Computed values

| Formula | Space group | Theory | Electron effective mass at 24° from [101] [mₑ] | Electron effective mass at 5° from [10−1] [mₑ] | Electron effective mass along [010] [mₑ] |
|---|---|---|---|---|---|
| Cs3SnTe3 | C2/c | r²SCAN+rVV10 | 0.45 | 1.0 | 1.9 |